Computed values

[r2SCAN] ScHfSn4 [Amm2]: permittivity at 633 nm (ε1) = 1.2, permittivity at 633 nm (ε2) = 27
[r2SCAN shifted to the HSE06 gap] YCuOTe [P4/nmm]: refractive index at long wavelengths = 2.80, electronic permittivity = 7.86, refractive index at 589 nm = 3.08, birefringence at long wavelengths = 0.033, birefringence at 589 nm = 0.072, onset of direct absorption at 1 per μm = 2.77 eV
[r2SCAN+rVV10] amorphous As25Sb14Se61 (remark: a learned potential made the glass; its conductivities tend to be high): Cahill-Pohl minimum thermal conductivity at 300 K = 0.25 W/(m K), Cahill-Pohl minimum thermal conductivity at high temperature = 0.26 W/(m K), longitudinal speed of sound = 2.16 km/s, transverse speed of sound = 1.13 km/s
[r2SCAN] Cu2AsO5 [Cmcm]: field gradient Vzz (Cu) = -7.04 ×10²¹ V/m², field gradient's asymmetry (Cu) = 0.83, quadrupole coupling size (Cu) = 37.5 MHz, highest NQR line (Cu) = 20.8 MHz, field gradient Vzz (As) = 17.8 ×10²¹ V/m², field gradient's asymmetry (As) = 0.12